DFT results

According to r2SCAN+U+rVV10, MnPa6Br15 (Im-3m) has a unit cell volume of 1421 Å³ and a number of atoms in the cell of 44.
At the WC level, hexagonal SnSbF (P-6m2, No. 187) shows a unit cell volume (3 atoms) of 61.35 Å³.
According to r2SCAN+rVV10, NaH5TeO6 (P1) has a unit cell volume of 114.4 Å³ and a number of atoms in the cell of 13.
According to r2SCAN, tetragonal CuZn2AlSe4 (I-42m, No. 121) has a unit cell volume (Z = 2) of 354.7 Å³ and a volume per atom of 22.17 Å³.
At the PBE level, tetragonal Y2Sc2InN5 (I4/mmm, No. 139) shows a unit cell volume of 264.5 Å³ and a number of formula units Z of 2.
According to r2SCAN+rVV10, TlAlF6 (P42/m) has a unit cell volume (Z = 2) of 173.9 Å³.
At the r2SCAN+rVV10 level, C30H28CuN8O6S2 (P-1) shows a unit cell volume of 753.8 Å³ and a number of atoms in the cell of 75.
At the PBEsol level, Zr4Si5Ge3 (Cm) shows a unit cell volume of 404.2 Å³ and a number of formula units Z of 2.
According to r2SCAN, tetragonal CrPd6In (P4/mmm, No. 123) has a unit cell volume (Z = 1) of 122.9 Å³.
At the PBEsol+U level, cubic BaCaScTiO6 (F-43m, No. 216) shows a unit cell volume of 519.2 Å³ and a number of atoms in the cell of 40.
At the r2SCAN level, monoclinic HSi2O3F (C2, No. 5) shows a unit cell volume of 624.1 Å³ and a number of atoms in the cell of 28.
At the r2SCAN level, tetrataenite (FeNi) shows a unit cell volume of 22.31 Å³ and a number of formula units Z of 1.
At the PBE0+SOC level, orthorhombic TaNb2N5 (Cmc2_1, No. 36) shows a unit cell volume of 405.4 Å³ and a number of atoms in the cell of 32.
According to PBEsol, hexagonal YPd2Zn3 (P6/mmm, No. 191) has a unit cell volume (Z = 1) of 99.42 Å³.
At the r2SCAN level, Ta48CrSi15 (P1) shows a unit cell volume (Z = 1) of 1075 Å³.
According to HSE06, cubic Ba2MgSeO6 (Fm-3m, No. 225) has a unit cell volume (40 atoms) of 501.2 Å³.
At the PBE+D3(BJ) level, Ga2SeS (R3m) shows a unit cell volume (hexagonal axes) of 277.4 Å³ and a number of atoms in the cell of 12.
According to PET-MAD-S 1.6 (machine-learned potential), rhombohedral VTaC2 (R-3m, No. 166) has a unit cell volume (hexagonal axes, 12 atoms) of 120.5 Å³ and a volume per atom of 10.04 Å³.
At the r2SCAN level, orthorhombic Hf2Re (Cmcm, No. 63) shows a unit cell volume of 229.4 Å³ and a number of formula units Z of 4.
According to r2SCAN, cubic Co4Ge (P2_13, No. 198) has a unit cell volume of 230.8 Å³ and a number of formula units Z of 4.
At the r2SCAN level, rhombohedral CrRu4Ga2Al (R-3m, No. 166) shows a unit cell volume (hexagonal axes) of 321.6 Å³ and a number of formula units Z of 3.
According to PBEsol, monoclinic Ru2GeSi (P2_1, No. 4) has a unit cell volume of 108.1 Å³ and a number of formula units Z of 2.
According to r2SCAN+rVV10, monoclinic BaAlBO4 (Cm, No. 8) has a unit cell volume (14 atoms) of 187.7 Å³.
According to HSE06, tetragonal In2AlNP2 (I-4m2, No. 119) has a unit cell volume (12 atoms) of 242.3 Å³.